First-principles data

Calculations on Y3Au7Ga4 (space group C2/m, no. 12) with anisotropic Eliashberg theory in r2SCAN yield a T_c (anisotropic Eliashberg, r2SCAN) of 2.2 K. With anisotropic Eliashberg theory in r2SCAN, we obtain for Sc3PbS (space group Cmcm, no. 63) a T_c (anisotropic Eliashberg, r2SCAN) of 2.0 K. Calculations on Y4PtGa3 (space group Imm2, no. 44) with anisotropic Eliashberg theory in r2SCAN yield a T_c (anisotropic Eliashberg, r2SCAN) of 0.3 K.